First-principles data

YCuPb in P63mc was studied in DFT-r2SCAN, where its magnetic moment per formula unit equals 0.00 μB.
Within r2SCAN+rVV10, Hg3UTe2Cl6 in P21/c is found to have a total magnetic moment per formula unit of 2.00 μB.
AcO3Rh in Pnma, orthorhombic was studied in DFT-r2SCAN, where its magnetic moment equals 0.00 μB per formula unit.
AgCl6NaRh in P-31c, trigonal was studied in DFT-r2SCAN, where its magnetic moment equals 1.00 μB/formula unit.
Within r2SCAN+rVV10, AgBi2Cs4Sn in Pma2, orthorhombic is found to have a magnetic moment of 0.00 μB per formula unit.
N5Ta4 in I4/m, tetragonal was studied in DFT (LDA), where its total spin moment equals 0.00 μB/formula unit.
Within DFT-r2SCAN, K2NiSb2 in Cmcm is found to have a magnetic moment per formula unit of 0.00 μB.
Within r2SCAN+rVV10, KFeSeS in Cc is found to have a net magnetic moment of 0.00 μB/formula unit.